Crystal & Space group & Case & Method & Remark & Result \\
\hline
monoclinic HfO2 & P21/c & C on O's site next to Sn on Hf's site & HSE & - & metastable E(+5/+4) - E_VBM 0.84 eV; metastable E_CBM - E(+5/+4) 4.84 eV; metastable E(+4/+3) - E_VBM 2.80 eV; metastable E_CBM - E(+4/+3) 2.88 eV; metastable E(+3/+2) - E_VBM 2.14 eV; metastable E_CBM - E(+3/+2) 3.55 eV \\
ZrSiO4 & I41/amd, no. 141 & P–vacancy defect pair (P_Si–Vac_O) & HSE & - & metastable E(+3/+2) - E_VBM 3.14 eV; metastable E_CBM - E(+3/+2) 3.32 eV; metastable E(+2/+1) - E_VBM 1.76 eV; metastable E_CBM - E(+2/+1) 4.69 eV; metastable E(-1/-2) - E_VBM 5.65 eV; metastable E_CBM - E(-1/-2) 0.80 eV \\
beta-Ga2O3 & - & Ca–vacancy defect pair (Ca_Ga–Vac_Ga) & r²SCAN & Ca_Ga–v_Ga can rearrange into a lower defect & metastable E(+2/+1) - E_VBM -0.29 eV; metastable E(-1/-2) - E_VBM 1.58 eV \\
alpha-quartz SiO2 & P3221 & B on Si's site next to interstitial H & r²SCAN & B_Si–H_i(-2) is lower with its parts further apart; the host may rearrange around B_Si–H_i(-2) & metastable E(-1/-2) - E_VBM 5.15 eV \\